First-principles data

Fm-3m ZrO2(110) on F-43m CdSe(110) by r2SCAN+rVV10 with HSE06 band edges → VBO (ZrO$_{2}$ relative to CdSe) -2.06 eV, CBO (ZrO$_{2}$ relative to CdSe) 1.54 eV
Fm-3m CaF2(110) on Pbam Ca2SnO4(101), fit 2 by r2SCAN+rVV10 with HSE06 band edges → VBO (CaF$_{2}$ relative to Ca$_{2}$SnO$_{4}$) -2.51 eV, CBO (CaF$_{2}$ relative to Ca$_{2}$SnO$_{4}$) 2.51 eV
monoclinic HZO (10$\bar{2}$) [ferroelectric hafnia (210)]/hafnium oxide (011) (Pbca) junction, coincidence cell 3 by r2SCAN+rVV10 with HSE06 band edges → VBO (HfZrO$_{4}$ relative to HfO$_{2}$) 0.0369 eV, CBO (HfZrO$_{4}$ relative to HfO$_{2}$) -0.253 eV
zinc silicon arsenide (110)/magnesium silicon arsenide (110) junction by r2SCAN+rVV10 (remark: this method missed its lab check) → VBO (ZnSiAs$_{2}$ relative to MgSiAs$_{2}$) 0.41 eV, CBO (ZnSiAs$_{2}$ relative to MgSiAs$_{2}$) 0.29 eV
I-42d ZnSnP2(100) on Fd-3m Ge(100), fit 2 by r2SCAN+rVV10 with HSE06 band edges (remark: this method missed its lab check) → VBO (ZnSnP$_{2}$ relative to Ge) -0.82 eV, CBO (ZnSnP$_{2}$ relative to Ge) 0.22 eV
tin monoxide (001)/lutetium oxide (100) junction by r2SCAN+rVV10 with HSE06 band edges → VBO (SnO relative to Lu$_{2}$O$_{3}$) 2.29 eV, CBO (SnO relative to Lu$_{2}$O$_{3}$) -3.19 eV
F-43m YNiBi(110) on R-3m B6As(10-11) by r2SCAN+rVV10 with HSE06 band edges → VBO (YNiBi relative to B$_{6}$As) 2.07 eV, CBO (YNiBi relative to B$_{6}$As) -1.10 eV
Cs$_{2}$Se$_{3}$ (110)/indium phosphide (111)B junction, coincidence cell 2 by r2SCAN+rVV10 with HSE06 band edges → VBO (Cs$_{2}$Se$_{3}$ relative to InP) -0.162 eV, CBO (Cs$_{2}$Se$_{3}$ relative to InP) 0.0944 eV
strontium zinc oxide (100)/BaTiSi$_{3}$O$_{9}$ (0001) junction by r2SCAN+rVV10 with HSE06 band edges → VBO (SrZnO$_{2}$ relative to BaTiSi$_{3}$O$_{9}$) 1.56 eV, CBO (SrZnO$_{2}$ relative to BaTiSi$_{3}$O$_{9}$) 0.35 eV
copper aluminum diselenide (110)/AlGaAs$_{2}$ (100) [zincblende (110)] junction by r2SCAN+rVV10 with dielectric-dependent hybrid r2SCAN band edges (remark: not checked against measurements) → VBO (CuAlSe$_{2}$ relative to AlGaAs$_{2}$) -0.48 eV, CBO (CuAlSe$_{2}$ relative to AlGaAs$_{2}$) 0.23 eV
AlInAs$_{2}$ (001) [zincblende (100)]/zinc selenide (100) junction, coincidence cell 2 by r2SCAN+rVV10 with HSE06 band edges (remark: not checked against measurements) → VBO (AlInAs$_{2}$ relative to ZnSe) 0.48 eV, CBO (AlInAs$_{2}$ relative to ZnSe) -0.46 eV
germanium (110)/antimony selenide (100) junction by r2SCAN+rVV10 with HSE06 band edges → VBO (Ge relative to Sb$_{2}$Se$_{3}$) 1.11 eV, CBO (Ge relative to Sb$_{2}$Se$_{3}$) 0.44 eV
ceria (110)/Ga$_{2}$AsP (100) [zincblende (110)] junction by r2SCAN+rVV10 with HSE06 band edges → VBO (CeO$_{2}$ relative to Ga$_{2}$AsP) -2.62 eV, CBO (CeO$_{2}$ relative to Ga$_{2}$AsP) -0.90 eV
scandium phosphate (110)/Zn$_{2}$PN$_{3}$ (100) junction by r2SCAN+rVV10 with HSE06 band edges → VBO (ScPO$_{4}$ relative to Zn$_{2}$PN$_{3}$) -3.95 eV, CBO (ScPO$_{4}$ relative to Zn$_{2}$PN$_{3}$) -1.45 eV
yttrium orthoaluminate (100)/LaSb$_{5}$O$_{12}$ (10$\bar{1}$4) junction by r2SCAN+rVV10 with HSE06 band edges → VBO (YAlO$_{3}$ relative to LaSb$_{5}$O$_{12}$) 0.217 eV, CBO (YAlO$_{3}$ relative to LaSb$_{5}$O$_{12}$) 2.87 eV
silicon disulfide (010)/strontium molybdate (001) junction by r2SCAN+rVV10 with HSE06 band edges → VBO (SiS$_{2}$ relative to SrMoO$_{4}$) 0.938 eV, CBO (SiS$_{2}$ relative to SrMoO$_{4}$) -0.368 eV